First-principles data

TaNiSi [P-62m, #189]
functional: r²SCAN
magnetic moment per formula unit: 0.00 μB

Ge7Sb2Se10 [R-3m]
functional: r²SCAN+rVV10
total magnetic moment per formula unit: 0.00 μ_B